Computed values

DFT (r2SCAN) predicts that intermetallic Nb$_2$WAu in Cmmm has an ε″ (interband, 3 eV) of 18 and an ε″ (interband, 5 eV) of 16.

DFT (r2SCAN) gives intermetallic LaAg$_3$In$_2$ in C2/m an ε″ (interband, 3 eV) of 10 and an ε″ (interband, 5 eV) of 5.2.

DFT (r2SCAN) predicts that intermetallic CuAg$_2$Zn in P4mm has an ε″ (interband, 0.5 eV) of 19, an ε″ (interband, 0.75 eV) of 24, an ε″ (interband, 1 eV) of 24, an ε″ (interband, 1.25 eV) of 14, an ε″ (interband, 1.5 eV) of 9.2 and an ε″ (interband, 2 eV) of 2.7.

DFT (r2SCAN) gives intermetallic Ca$_3$Au$_9$Zn$_2$ in Immm an ε″ (interband, 3 eV) of 6.1 and an ε″ (interband, 5 eV) of 5.2.

DFT (r2SCAN) gives intermetallic Ta$_4$NiGa in P4/mcc an ε″ (interband, 0.5 eV) of 60, an ε″ (interband, 0.75 eV) of 45, an ε″ (interband, 1 eV) of 41, an ε″ (interband, 1.25 eV) of 32, an ε″ (interband, 1.5 eV) of 30 and an ε″ (interband, 2 eV) of 29.

DFT (r2SCAN) gives intermetallic YRh$_5$ in P6/mmm an ε″ (interband, 0.5 eV) of 120, an ε″ (interband, 0.75 eV) of 83, an ε″ (interband, 1 eV) of 53, an ε″ (interband, 1.25 eV) of 36, an ε″ (interband, 1.5 eV) of 33 and an ε″ (interband, 2 eV) of 21.

DFT (r2SCAN) gives zirconium tantalum silicide (Zr$_2$Ta$_3$Si$_4$) in P2$_1$/c an ε″ (interband, 0.5 eV) of 67, an ε″ (interband, 0.75 eV) of 49, an ε″ (interband, 1 eV) of 39, an ε″ (interband, 1.25 eV) of 32, an ε″ (interband, 1.5 eV) of 26 and an ε″ (interband, 2 eV) of 19.

DFT (r2SCAN) predicts that Pd$_5$SbSe in P4/mmm has an ε″ (interband, 0.5 eV) of 41, an ε″ (interband, 0.75 eV) of 37, an ε″ (interband, 1 eV) of 27, an ε″ (interband, 1.25 eV) of 27, an ε″ (interband, 1.5 eV) of 22 and an ε″ (interband, 2 eV) of 14.

DFT (r2SCAN) predicts that intermetallic LaSc$_2$Zn$_9$ in R$\bar{3}$m has an ε″ (interband, 0.5 eV) of 93, an ε″ (interband, 0.75 eV) of 53, an ε″ (interband, 1 eV) of 33, an ε″ (interband, 1.25 eV) of 24, an ε″ (interband, 1.5 eV) of 19 and an ε″ (interband, 2 eV) of 17.

DFT (r2SCAN) predicts that intermetallic Y$_4$Mg$_3$Ru in P4/mmm has an ε″ (interband, 3 eV) of 11 and an ε″ (interband, 5 eV) of 5.4.

DFT (r2SCAN) predicts that intermetallic Zn$_5$In in C2/m has an ε″ (interband, 3 eV) of 11 and an ε″ (interband, 5 eV) of 1.8.

DFT (r2SCAN) predicts that intermetallic Nb$_3$V$_8$Al in P3m1 has an ε″ (interband, 3 eV) of 22 and an ε″ (interband, 5 eV) of 12.